First-principles data

Within r2SCAN+rVV10, NaGaSn2Cl6 in R3, #146 is found to have a unit cell volume (hexagonal axes, 30 atoms) of 848.1 Å³.

hexagonal diamond silicon was studied in SCC-DFTB (tight binding), where its unit cell volume equals 81.47 Å³, its number of atoms in the cell equals 4 and its volume per atom equals 20.37 Å³.

Within PET-OMAD-S (machine-learned potential), NaSi2N3 in Cmc21, #36 is found to have a conventional cell volume (24 atoms) of 255.3 Å³.

Within DFT (r2SCAN), Be2SiP2Se in I-4m2, #119 is found to have a cell volume V of 202.1 Å³ and a number of atoms in the cell of 12.

TiTaW2 in F-43m, #216 was studied in hybrid DFT (HSE06), where its cell volume V (16 atoms) equals 261.1 Å³.

VMoNi14 in Imm2, #44 was studied in DFT (PBEsol), where its conventional cell volume equals 343.5 Å³ and its number of formula units Z equals 2.

BaCaBiH in P-6m2, #187 was studied in DFT (LDA), where its volume of the conventional unit cell (Z = 1) equals 109.3 Å³.

Sr2TaPt4Si3 in P-4m2 was studied in hybrid DFT (HSE06), where its volume of the unit cell (Z = 1) equals 189.0 Å³ and its volume per atom equals 18.90 Å³.

Within SCAN+rVV10, Hf2TaAl in P4/mmm, #123 is found to have a conventional cell volume of 74.60 Å³, a number of formula units Z of 1 and a volume per atom of 18.65 Å³.

Na2PuSnSe4 in P2/m, #10 was studied in r2SCAN+rVV10, where its unit cell volume equals 205.6 Å³ and its number of atoms in the cell equals 8.

AlBP2 in P-6m2 was studied in PBE+D3(BJ), where its unit cell volume (Z = 1) equals 77.23 Å³.

Within DFT (PBE), MnCo3 in Pm-3m (remark: doubtful: the run may have ended in a false, metastable or unconverged electronic or spin state) is found to have a unit cell volume of 41.32 Å³, a number of formula units Z of 1 and a volume per atom of 10.33 Å³.

Within DFT (PBEsol), Sc2Ni4AlSi3 in P-4m2 is found to have a unit-cell volume (Z = 1) of 137.8 Å³ and a volume per atom of 13.78 Å³.

Within DFT (r2SCAN), Ba4In3Sn in Pmm2, #25 is found to have a unit cell volume of 330.6 Å³ and a number of atoms in the cell of 8.

gamma-ZrH in P42/mmc was studied in PET-OMAD-S (machine-learned potential), where its unit cell volume equals 50.82 Å³ and its number of atoms in the cell equals 4.

TaW3Mo3Al in R3 was studied in DFT (PBEsol), where its unit cell volume (hexagonal axes, 24 atoms) equals 377.0 Å³.

HfTaSi in Pnma, #62 was studied in MACE-MPA-0 (machine-learned potential), where its unit-cell volume equals 209.4 Å³ and its number of atoms in the cell equals 12.

MoRu2RhAl2 in P4mm was studied in DFT (PBEsol), where its cell volume equals 81.21 Å³ and its number of atoms in the cell equals 6.

BaMgSn2 in Pnma, #62 was studied in DFT (r2SCAN), where its unit cell volume equals 508.8 Å³ and its number of atoms in the cell equals 16.

Ti3Co2Ni in P-3m1, #164 was studied in DFT (r2SCAN), where its volume of the unit cell (Z = 2) equals 160.9 Å³.

TaMoCo2 in Cmmm was studied in vdW-DF2, where its unit-cell volume equals 115.3 Å³ and its number of formula units Z equals 2.

YAlO3 in I4/mcm was studied in DFT (r2SCAN), where its cell volume V (20 atoms) equals 200.8 Å³.

CdAl2Se3Te in P1, #1 was studied in DFT (r2SCAN), where its volume of the unit cell (7 atoms) equals 194.9 Å³.

Hf10In6N in P-31m, #162 was studied in PET-OMat-S (machine-learned potential), where its volume of the conventional unit cell equals 354.6 Å³ and its number of formula units Z equals 1.